Calculated properties

| crystal | space group | functional | result |
|---|---|---|---|
| orthorhombic GaOF | Pmmn | r2SCAN+rVV10 | cell volume (6 atoms) 63.66 Å³ |
| rhombohedral La2GeS | R-3m | r2SCAN+rVV10 | cell volume (hexagonal axes) 338.5 Å³; number of formula units Z 3 |
| PbSi23Se48 | C2 | rev-vdW-DF2 | cell volume 4031 Å³; number of atoms in the cell 144 |
| monoclinic HfGe3O8 | P2/m | DFT-PBE | cell volume (Z = 1) 125.8 Å³ |